Crystal & Symmetry & Case & Method & Result \\
\hline
Ti$_2$PbO$_5$ & Pmmn, no. 59 & at 3 GPa & DFT-r2SCAN & static dielectric constant ε$_0$ 42.7 \\
lead metaniobate & C2/m, no. 12 & - & DFT-PBEsol & mean distance between the niobium site and the 5 closest atoms 1.973 Å \\
ordered Rb$_{0.5}$K$_{0.5}$Se$_{0.5}$S$_{0.5}$ & P3m1, no. 156 & - & r2SCAN+rVV10 & nearest-neighbour bond length d(Se–S) 2.29 Å; nearest-neighbour bond length d(K–S) 3.16 Å; nearest-neighbour bond length d(Rb–S) 3.44 Å \\
Mg6Ir2B & Pmm2 & - & DFT-r2SCAN & heat of formation -0.28 eV/atom \\